First-principles data

We ran r2SCAN on TiPd6Bi (P4/mmm) and found that its elastic stiffness C11 is 224 GPa, its elastic stiffness C12 is 137 GPa, its elastic stiffness C13 is 126 GPa, its elastic stiffness C33 is 215 GPa, its elastic stiffness C44 is 58.1 GPa and its elastic stiffness C66 is 79.6 GPa.